compound, symmetry, method, remark, result
Ag₃AsO₄ (silver arsenate), P-43n, DFT-r2SCAN, -, unit-cell volume 231.4 Å³; number of atoms in the cell 16
Na₂O (sodium oxide), Pnma, MACE-MPA-0 (machine-learned potential), -, cell volume V (Z = 4) 165.4 Å³
NiGeO₂, P4/nmm, rev-vdW-DF2, -, unit-cell volume (Z = 2) 101.8 Å³
SnCd₂Sr₃Ge, C2/m, PET-OMat-S (machine-learned potential), -, unit cell volume (Z = 4) 911.4 Å³; volume per atom 32.55 Å³
Ta₂TiZr₅N₂, I4/mmm, DFT-PBEsol, -, unit cell volume 340.3 Å³; number of formula units Z 2
NbTiO₄, Cmmm, DFT-PBE, -, unit cell volume (12 atoms) 136.2 Å³
Ge₂AlTaO₆, R-3m, MACE-MPA-0 (machine-learned potential), -, volume of the conventional unit cell (hexagonal axes) 368.9 Å³; number of atoms in the cell 30; volume per atom 12.30 Å³
La₃PSe₂, C2/m, DFT-PBEsol, -, conventional cell volume 650.4 Å³; number of formula units Z 4
Al₃BP₃Sb, Amm2, DFT-r2SCAN, -, unit cell volume 320.6 Å³; number of formula units Z 2
NaH, Fm-3m, rev-vdW-DF2, -, unit cell volume 111.6 Å³; number of atoms in the cell 8
ZnO (zinc oxide), -, DFT (LDA), -, unit-cell volume 46.06 Å³; number of formula units Z 2
Ag₄Sr₃Si₄, Immm, DFT-r2SCAN, -, cell volume V 501.4 Å³; number of atoms in the cell 22
Ti₁₂Zr₆O, R-3m, DFT-r2SCAN, -, cell volume V (hexagonal axes) 1055 Å³; number of formula units Z 3; volume per atom 18.51 Å³
VAg₃Sc₃Te₈, R-3m, HISS, doubtful, "volume of the conventional unit cell (hexagonal axes, Z = 3) 1242 Å³"
Y₂SH₄, R-3m, vdW-DF-cx, -, "unit-cell volume (hexagonal axes, 21 atoms) 243.2 Å³; volume per atom 11.58 Å³"
Ti₃Sc₂Te₄, C2/m, DFT-PBEsol, -, unit cell volume (18 atoms) 409.3 Å³